First-principles data

We ran PBEsol on C$_{2}$TaTi (space group Pmmn, no. 59) and found that its lowest optical-branch frequency at the BZ center (negative for an imaginary mode) is 129.2 cm^-1, its directionally averaged linear coefficient of thermal expansion (CTE) at room temperature is 5.286 ×10⁻⁶ K⁻¹, its heat-capacity-weighted average of the mode Grüneisen parameters at room temperature is 1.695, its heat capacity at constant pressure (300 K) is 72.16 J/(mol K) and its S(298.15 K) is 65.16 J/(mol K).
When AsPtSc (space group F$\bar{4}$3m, no. 216) is calculated with PET-OMAD-S (machine-learned potential), the lowest optical-branch frequency at the BZ center (negative for an imaginary mode) is 152.4 cm^-1, the directionally averaged linear coefficient of thermal expansion (CTE) at room temperature is 9.297 ×10⁻⁶ K⁻¹, the heat-capacity-weighted average of the mode Grüneisen parameters at room temperature is 1.666, the heat capacity at constant pressure (300 K) is 71.28 J/(mol K) and the S(298.15 K) is 101.31 J/(mol K).
When N$_{2}$VW (space group Pmm2, no. 25) is calculated with r2SCAN, the lowest optical-branch frequency at the BZ center (negative for an imaginary mode) is 212.2 cm^-1, the directionally averaged linear coefficient of thermal expansion (CTE) at room temperature is 5.130 ×10⁻⁶ K⁻¹, the heat-capacity-weighted average of the mode Grüneisen parameters at room temperature is 1.749, the heat capacity at constant pressure (300 K) is 74.60 J/(mol K) and the S(298.15 K) is 62.20 J/(mol K).
When SSeZr (space group Pnma, no. 62) is calculated with r2SCAN, the lowest optical-branch frequency at the BZ center (negative for an imaginary mode) is 75.69 cm^-1, the directionally averaged linear coefficient of thermal expansion (CTE) at room temperature is 9.994 ×10⁻⁶ K⁻¹, the heat-capacity-weighted average of the mode Grüneisen parameters at room temperature is 1.320, the heat capacity at constant pressure (300 K) is 70.29 J/(mol K) and the S(298.15 K) is 93.78 J/(mol K).